First-principles data

Pnma K2SO4(010) on Fm-3m PbF2(110)
functional: r²SCAN+rVV10
work of separation: 0.436 J/m²
d_min (film–substrate): 2.57 Å
interface dipole (ID): 0.293 eV

GaNa3K6Sb4 (P63/mmc), Na vacancy, in the growth that favours it most
functional: r²SCAN+rVV10 with HSE06 band edges
remark: further charges may be stable
formation energy at the VBM for charge state 0: 0.65 eV
formation energy at the VBM for charge state -1: 1.12 eV

RuMn3 (Immm)
functional: r²SCAN
average QTAIM charge of Mn: 0.35 e
average QTAIM charge of Ru: -1.04 e

LaMn6Ge6 (Amm2)
functional: r²SCAN
5d orbital population per La atom (occupied states): 2.6
occupied La 5d band centre relative to EF: -3.25 eV
4f orbital population per La atom (occupied states): 0.2
occupied La 4f band centre relative to EF: -2.09 eV
3d orbital population per Mn atom (occupied states): 5.7
occupied Mn 3d band centre relative to EF: -2.95 eV

CrSc6S8 (I4/mmm)
functional: r²SCAN
single-crystal elastic constant C11: 175 GPa
single-crystal elastic constant C12: 82.8 GPa
single-crystal elastic constant C13: 31.7 GPa
single-crystal elastic constant C33: 203 GPa
single-crystal elastic constant C44: 44.0 GPa
single-crystal elastic constant C66: 92.2 GPa

zinc-blende ZnSe, Zn vacancy, in the growth that favours it most
functional: r²SCAN with HSE06 band edges
formation energy with the Fermi level at midgap: 1.01 eV

CaC2-III (C2/m)
functional: r²SCAN shifted to the HSE06 gap
n(0): 1.93
electronic dielectric constant: 3.72
refractive index n (λ = 589 nm): 1.98
long-wavelength birefringence: 0.188
birefringence (λ = 589 nm): 0.214
Abbe value: 25
measured: CaC2 (I4/mmm): size of the birefringence = 0.05 (at 589 nm); CaC2 (phase not stated): refractive index = 1.75 (at 589 nm, tetragonal form)

alpha-NbO2 (I41/a), C incorporated on the O sublattice, site 16f at 0.01 0.37 0.99
functional: r²SCAN with HSE06 band edges
remark: further charges may be stable; The perfect crystal gains by a distortion that a defect or a carrier set off in another calculation, so it is probably unstable at 0 K, and these numbers are for the undistorted form
zero-phonon line for hole capture in charge state -1: 0.97 eV
lattice relaxation energy for hole capture by the -1 charge state: 0.44 eV
average phonon energy ⟨ħω⟩ for hole trapping at a defect of charge -1: 48 meV
lower-bound estimate of the Huang–Rhys parameter S for hole trapping in charge state -1: 9.1
classical barrier ΔEb for non-radiative hole capture in the -1 charge state: 0.16 eV
peak photon energy emitted if hole capture by the -1 charge state is radiative: 0.54 eV

CuNiFe2Y2Er2C4 (P-4m2)
functional: r²SCAN
remark: 4f moments left out
net magnetic moment μ: 0.00 Bohr magnetons per atom

NiRb2F6 (Fm-3m), hole transport
functional: r²SCAN+U+SOC
remark: The holes are so heavy that they may hop rather than move in bands, which the calculation assumes
thermopower at 900 K for a doping level of 1e+18 cm⁻³: 964 μV K⁻¹
thermopower at 900 K for a doping level of 1e+19 cm⁻³: 766 μV K⁻¹
thermopower at 900 K for a doping level of 1e+20 cm⁻³: 567 μV K⁻¹
thermopower at 900 K for a doping level of 1e+21 cm⁻³: 369 μV K⁻¹

chalcopyrite InAgSe2 (I-42d), Ag interstitial
functional: HSE
E(+/0) - E_VBM: 0.92 eV
E_CBM - E(+/0): 0.01 eV

Ga2MgGe (P4/mmm)
functional: HSE
mean atomic volume: 18.4 Å³ per atom

ZrKSbO5 (C2/c)
functional: GGA-PBEsol
remark: doubtful
harmonic mean of the directional hole effective masses: 0.732 m₀

HoTeO3Cl (Pnma)
functional: r²SCAN
electric field gradient Vzz at Te: -46.8 ×10²¹ V/m²
tellurium electric field gradient (EFG) asymmetry parameter: 0.29
electric field gradient Vzz at Cl: 4.27 ×10²¹ V/m²
chlorine electric field gradient (EFG) asymmetry parameter: 0.10
magnitude of the Cl quadrupole coupling constant: 8.43 MHz
highest Cl NQR frequency: 4.22 MHz

PdBaCl5 (Immm)
functional: r²SCAN+rVV10
electron band mass: 0.14 m₀

Mg2BaSe3 (Immm), hole transport
functional: HSE06+SOC
thermopower at 600 K for a doping level of 1e+18 cm⁻³: 506 μV K⁻¹
thermopower at 600 K for a doping level of 1e+19 cm⁻³: 312 μV K⁻¹
thermopower at 600 K for a doping level of 1e+20 cm⁻³: 150 μV K⁻¹
thermopower at 600 K for a doping level of 1e+21 cm⁻³: 120 μV K⁻¹